Q: What does r2SCAN meta-GGA give for the (100) surface of SrAgCu (I-4m2) (6.4 Å film)?
A: The surface energy σ is 0.8 J m⁻².

Task: estimate the r2SCAN meta-GGA result for pseudobrookite-type Sc2TiO5 (110).
Answer: surface energy σ 0.9 J m⁻²

Q: What does HSE06 hybrid DFT give for LaYCu2Si2 (11-20) (P-3m1) (8.3 Å film) (remark: doubtful: it includes the strain energy of another functional's geometry)?
A: The surface energy σ is 1.5 J m⁻².

Task: estimate the r2SCAN+rVV10 result for Hg5Te4S (11-20) (R3m) (Hg5Te4S termination above Hg5Te4S).
Answer: surface energy σ 0.2 J m⁻²

Q: What does PET-MAD-S 1.6 (machine-learned potential) give for Ca5Ag (100) (C2/m) (12.1 Å film)?
A: The surface energy σ is 0.5 J m⁻².

Task: estimate the HSE06 hybrid DFT result for the (110) surface of Rh5AgIn4 (P4/mmm) (9.0 Å film) (remark: doubtful: it includes the strain energy of another functional's geometry).
Answer: surface energy σ 1.4 J m⁻²

Q: What does r2SCAN meta-GGA give for V2MoO6 (101) (P4_2/mnm) (8.1 Å film) (remark: doubtful: it includes the strain energy of another functional's geometry)?
A: The surface energy σ is 1.1 J m⁻².

Q: What does r2SCAN meta-GGA give for Cu2GaAlTe4 (102) (I-4)?
A: The surface energy σ is 0.4 J m⁻².

Q: What does r2SCAN meta-GGA give for La3Ni3Si7 (115) (Amm2) (no spin)?
A: The surface energy σ is 1.2 J m⁻².

Task: estimate the r2SCAN+rVV10 result for the (0001) surface of Cs2NaPd3IrTe6 (R-3m).
Answer: surface energy σ 0.3 J m⁻²

Q: What does LDA (VWN) give for the (001) surface of V2Pt (Fmmm) (17.6 Å film) (remark: doubtful: it includes the strain energy of another functional's geometry)?
A: The surface energy σ is 3.6 J m⁻².

Q: What does r2SCAN+rVV10 give for HgBe4Te5 (150) (C222)?
A: The surface energy σ is 0.5 J m⁻².